Calculated properties

Al2BaTeI6 [P1, triclinic]
functional: r²SCAN+rVV10
unit cell volume (10 atoms): 412.6 Å³
volume per atom: 41.26 Å³

Cu3AuMg4 [P4/mmm, tetragonal]
functional: r²SCAN+SOC
unit cell volume (8 atoms): 125.8 Å³

Zr2SrBaO6 [Imm2, orthorhombic]
functional: SevenNet-l3i5+D3(BJ) (machine-learned potential)
unit cell volume: 292.5 Å³
number of formula units Z: 2

In2AuNb [P4/mmm, tetragonal]
functional: r2SCAN
unit cell volume: 77.16 Å³
number of formula units Z: 1

rutile ruthenium(IV) oxide
functional: PW91
unit cell volume: 63.92 Å³
number of atoms in the cell: 6
volume per atom: 10.65 Å³

Ti4IrNiAl6 [Imm2]
functional: PBEsol
unit cell volume: 354.0 Å³
number of formula units Z: 2

GaNi6W [P4/mmm, tetragonal]
functional: r2SCAN
unit cell volume (8 atoms): 90.72 Å³

LaOI (lanthanum oxyiodide) [I4/mmm, tetragonal]
functional: r2SCAN
unit cell volume (Z = 4): 373.3 Å³

OsKI6 [R-3, rhombohedral]
functional: r²SCAN+rVV10
unit cell volume (hexagonal axes): 880.3 Å³
number of atoms in the cell: 24
volume per atom: 36.68 Å³

NbTl3O4 [Imm2, orthorhombic]
functional: LDA
unit cell volume: 308.8 Å³
number of atoms in the cell: 16

CdMg4O5 [I4/m, tetragonal]
functional: PBEsol
unit cell volume (20 atoms): 204.0 Å³

Pb2Cd2SSe2Te [Amm2, orthorhombic]
functional: PBEsol
unit cell volume: 498.2 Å³
number of formula units Z: 2

Sc2Se3 (scandium(III) selenide) [R-3c, rhombohedral]
functional: SevenNet-l3i5+D3(BJ) (machine-learned potential)
unit cell volume (hexagonal axes): 712.2 Å³
number of atoms in the cell: 30

Zn2CdS2Se [F222, orthorhombic]
functional: PBE
unit cell volume: 556.6 Å³
number of formula units Z: 4

Fe3YSi2 [P63/mmc, hexagonal]
functional: r2SCAN
unit cell volume (Z = 2): 179.6 Å³

GaBaLiP2 [I-4m2, tetragonal]
functional: PBEsol
unit cell volume (Z = 2): 205.0 Å³

PbCdO3 [R-3, rhombohedral]
functional: PBEsol
unit cell volume (hexagonal axes, Z = 6): 418.4 Å³

chalcopyrite CuGaS2 [I-42d]
functional: PET-MAD-S 1.6+D3(BJ) (machine-learned potential)
unit cell volume: 293.3 Å³
number of formula units Z: 4

ferroelectric tin hypothiodiphosphate
functional: PBE0
remark: it relaxed far from the starting structure
unit cell volume (Z = 2): 507.2 Å³
volume per atom: 25.36 Å³

CuAlCo3W [I4/mmm, tetragonal]
functional: PET-OMat-S (machine-learned potential)
unit cell volume: 288.6 Å³
number of formula units Z: 4
volume per atom: 12.03 Å³

Ca2Os2Si2C [C2/m]
functional: r²SCAN+SOC
unit cell volume (14 atoms): 243.1 Å³

LaAl2Si2 [P-3m1]
functional: r2SCAN
unit cell volume: 108.9 Å³
number of atoms in the cell: 5

B2 NiBe
functional: r2SCAN
unit cell volume: 17.36 Å³
number of atoms in the cell: 2

BaIn2O4 [P21/c]
functional: r2SCAN
unit cell volume: 828.8 Å³
number of formula units Z: 8
volume per atom: 14.80 Å³